Computed values

Crystal  Symmetry  Theory  Electron effective mass m* [m0]
SrCu(SeO3)2  C2/c, no. 15  r2SCAN meta-GGA  36.00
La2OSeF2  P63/m, no. 176  r2SCAN meta-GGA  0.94